Calculated properties

| formula | space group | method | shear modulus [GPa] | Young's modulus [GPa] | Poisson ratio | density [g/cm³] | hydrostatic bulk modulus [GPa] | universal anisotropy index | experiment |
|---|---|---|---|---|---|---|---|---|---|
| nickel monoboride | I41/amd, #141 | r2SCAN | 114 | 301 | 0.32 | 7.30 | 276 | 0.12 | NiB (Cmcm): density 7.195 g/cm³ (X-ray) |
| Co4Ni3 | P63/m | r2SCAN | 101 | 263 | 0.30 | 9.22 | 224 | 0.12 | - |